Ta4PuO12 (I4/mmm)
functional: r2SCAN
formation energy: -3.1 eV per atom

YPSe2S2 (P-1), evaluated at temperature T = 300 K
functional: r²SCAN+rVV10
cubic forces at classical thermal displacements percent of harmonic: 17
four phonon percent of heat carrying phonons scattering: 7
tunnelling percent of conductivity: 5

Zn5Cu6Ti (Cmmm)
functional: r2SCAN
theoretical band gap: 0.0 eV

α-Si3N4 (P31c)
functional: r2SCAN
remark: signs depend on the cell's orientation
Pockels coefficient (r51): 0.11 pm/V
Pockels coefficient (r13): 0.08 pm/V
Pockels coefficient (r33): 0.06 pm/V
Pockels coefficient (r11): -0.02 pm/V

Y3Si5 on Si(001), with segregated Mg
functional: r2SCAN
interface energy: 1.01 J/m²

Cr4RhPd (F-43m)
functional: r2SCAN
remark: metallic, and in good metals electrons carry most of the heat
bulk over shear modulus: 1.80
longitudinal sound speed: 4.93 km/s
transverse sound speed: 2.79 km/s
mean sound speed: 3.10 km/s
Debye temperature: 386 K
minimum lattice thermal conductivity: 1.0 W/(m K)

Y5Gd11O24 (C2)
functional: r2SCAN
magnetisation: 0.13 T

AuBaO2 (R-3m), (11-20) surface plane, 8.4 Å thin film
functional: r2SCAN
mean distance to the nearest neighbour: 2.080 Å
distance between the film's outermost nuclei: 6.131 Å
shortest distance between two atoms: 1.890 Å

Pd3CoTi4 (P4/mmm)
functional: r2SCAN
volume: 15 Å³ per atom

SiTeS4 (I4/mcm)
functional: r²SCAN+rVV10
density: 3.24 g/cm³
energy above competing phases: 271 meV/atom
cohesive energy: 3.38 eV/atom
states at Fermi level: 0.03 per eV per atom

Sn2Mn3Li3 (C2/m), (001) surface plane
functional: r2SCAN
surface energy: 0.6 J/m²

ZrCu2Te2S (C2/m)
functional: r2SCAN
elastic constant (C11): 85.6 GPa
elastic constant (C12): 28.3 GPa
elastic constant (C13): 23.8 GPa
elastic constant (C22): 91.1 GPa
elastic constant (C23): 23.6 GPa
elastic constant (C33): 53.9 GPa

Ce3CuSiS7 (P63), at 300 K
functional: r2SCAN
frequency below which heat is carried (50%): 37 cm-1
frequency below which heat is carried (90%): 95 cm-1

Fe5Ge (P-3m1)
functional: r2SCAN
absorption of a small sphere in water (400 to 700 nm): 16 μm²/μm³
absorption of a small sphere in water (700 to 1350 nm): 4.9 μm²/μm³

AlNb4C2 (Cmcm)
functional: r2SCAN
nearest neighbours (Nb–C): 2.18 Å
nearest neighbours (Nb–Al): 2.62 Å

AlGaCu2S4 (I-42m), conduction electrons
functional: HSE06 + spin-orbit coupling
highest power factor over relaxation time (with a coefficient of at least 100 microvolt per K, 300 K): 2.0 ×10¹⁰ W/(m K² s)
highest power factor over relaxation time (with a coefficient of at least 100 microvolt per K, 600 K): 6.0 ×10¹⁰ W/(m K² s)
highest power factor over relaxation time (with a coefficient of at least 100 microvolt per K, 900 K): 27 ×10¹⁰ W/(m K² s)